Simulation summary

1. MnRhAsBi in P3m1: PBE (remark: another spin order may be lower) magnetic moment 4.06 μB/formula unit
2. scandium nickel rhodium boride ScNiRh$_2$B in P4/mmm: r2SCAN magnetic moment 0.00 μB per formula unit
3. ZnCa$_2$AsN in Fmmm: HSE06 magnetic moment per formula unit 0.00 μB
4. LaSiN$_2$F in C222$_1$: r²SCANh magnetic moment 0.00 μB/formula unit
5. Fe2Pt3Ni3 in P-4m2: r2SCAN (remark: another spin order may be lower) net magnetic moment 10.28 μB/formula unit
6. TiIn3O6 in R3: HSE06 (remark: another spin order may be lower) net moment 0.52 μB per formula unit
7. cesium hafnium tantalum oxide CsHfTaO$_5$ in C2/m: r2SCAN total spin moment per formula unit 0.00 μB
8. cadmium hafnate in R-3: r2SCAN magnetic moment 0.00 μB/formula unit
9. NdPd2Pt in #123: r2SCAN (remark: 4f moments left out) magnetic moment per formula unit 0.00 μB
10. Pd$_2$NiIn intermetallic in P4/mmm: PBEsol (remark: another spin order may be lower) total magnetic moment per formula unit 0.53 μB
11. nickel gallium germanide Ni$_4$Ga$_3$Ge in R3: r2SCAN magnetic moment per formula unit 0.00 μB
12. Na4NiO4 in P-421c: r2SCAN net moment 4.00 μB per formula unit
13. Mn$_6$Nb$_4$SiGe in P-3m1: r2SCAN (remark: another spin order may be lower) total spin moment per formula unit 8.23 μB
14. V$_3$La$_2$Ge$_4$Si in Ibam: PBE (remark: another spin order may be lower) total magnetic moment 2.93 μB/formula unit
15. SiH$_2$Br$_2$ in P2$_1$/m: r²SCAN+D4 total spin moment 0.00 μB/formula unit
16. potassium sodium barium hydride KNa$_2$BaH$_5$ in C2: r2SCAN total spin moment 0.00 μB per formula unit